crystal & symmetry & case & theory & remark & result & expt. \\
\hline
monoclinic AlB2NSb2 & Cm, No. 8 & - & TPSS & doubtful: the average over energy may be far from the value at the Fermi level itself, and can even change the other way & density of electronic states g(E) within roughly 0.4 eV on either side of the Fermi level 0.105 states/eV per atom & - \\
rhombohedral NaK3Cs4Br8 & R-3m, No. 166 & - & r2SCAN+rVV10 & - & energy spacing of the two uppermost valence bands 0.00 eV & - \\
tetragonal SnGa2S & I-42d, No. 122 & - & HSEsol+SOC & - & directionally averaged hole effective mass (harmonic mean) 0.675 m_0 & - \\
monoclinic Hf4Se5S3 & Pm, No. 6 & - & r2SCAN+D3(BJ) & - & a 6.415 Å; lattice constant b 3.708 Å; unit-cell edge length c 12.55 Å; density ρ 6.793 g/cm³; average nearest-neighbor distance ⟨d_NN⟩ 2.590 Å; β angle of the conventional unit cell 99.32 deg & - \\
Si–C–O glass (67 at.% Si, 25 at.% C and 8 at.% O, mass density 2.517 g cm⁻³) & - & - & DFT-r2SCAN & a learned potential made the glass & ε(0) 13.847 & - \\
BaPt2Zn9 & I41/amd & (310) surface & DFT-r2SCAN & - & E_surf 1.02 J m-2 & - \\
alpha-Li3BO3 & - & hole-type charge carriers & r2SCAN+SOC & - & Seebeck coefficient at 300 K and a carrier concentration of 1e+18 cm⁻³ 706 uV/K; Seebeck coefficient at 300 K and a carrier concentration of 1e+19 cm⁻³ 508 uV/K; Seebeck coefficient at 300 K and a carrier concentration of 1e+20 cm⁻³ 311 uV/K; Seebeck coefficient at 300 K and a carrier concentration of 1e+21 cm⁻³ 122 uV/K & - \\
Rb3Sr2US6 & C2/m & - & r2SCAN+rVV10 & - & U-site μ_spin magnitude (incl. SOC) 1.10 μ_B; net spin magnetisation including spin-orbit coupling 0.93 μB per formula unit & - \\
tetragonal HfGeSe & P4/nmm, No. 129 & electron transport & r2SCAN+SOC & The undoped crystal's own electrons and holes change the coefficient by 10 μV/K or more up to 10²⁰ per cm³ at 300 K, up to 10²¹ at 600 K and up to 10²¹ at 900 K, and the second set's often at heavier doping and lower temperature too. Those values, of which some even have their sign reversed, hang on the overlap, and on giving electrons and holes the same relaxation time. r2SCAN can close a real gap. HSE06 gives these bands no gap & Seebeck coefficient at 300 K and a carrier concentration of 1e+21 cm⁻³ -52 uV/K & - \\
L12 Co3Nb & - & - & DFT-r2SCAN & - & saturation magnetization 0.44 T; electron spin polarisation at ε_F -91 % & Co3Nb (C15, Fd-3m): saturation moment per atom = 0.128 μB \\
tetragonal Ru2MgSb2 & I4/mmm, No. 139 & - & DFT-r2SCAN & - & avg. Im ε_inter for λ from 800 to 2500 nm 16 & - \\
orthorhombic FeHfAs & Pnma, No. 62 & - & DFT-r2SCAN & - & Hf 5d PDOS at E_F (states/eV/Hf atom) 0.43; Fe 3d PDOS at E_F (states/eV/Fe atom) 0.61; As 4s PDOS at E_F (states/eV/As atom) 0.009; As 4p PDOS at E_F (states/eV/As atom) 0.063 & - \\